tetragonal CuGa₃As₂Te₂ (P4̄m2, No. 115) by DFT-HSE06 => magnetic moment 0.00 μB per formula unit
MnGeN2 (Pna21) by r²SCAN+rVV10 => magnetic moment 0.00 μB per formula unit
Zr2TiN4 (R-3m) by r²SCAN+rVV10 => magnetic moment 0.00 μB per formula unit
orthorhombic Sr₄Ni (Cmce, No. 64) by r²SCAN+rVV10 => magnetic moment 0.00 μB per formula unit
rhombohedral TiAlO₃ (R3m, No. 160) by DFT (LDA) (remark: another spin order may be lower) => magnetic moment 1.0 μB per formula unit
InGaV2As4 (Amm2) by r²SCAN+rVV10 (remark: another spin order may be lower) => magnetic moment 4.0 μB per formula unit
monoclinic Li₄CrMn₂P₃ (C2/m, No. 12) by DFT-r2SCAN => magnetic moment 0.00 μB per formula unit
triclinic K₃Sr₁₆Sm₅SbAsS₂₂ (P1, No. 1) by r²SCAN+rVV10 (remark: 4f moments left out) => magnetic moment 0.00 μB per formula unit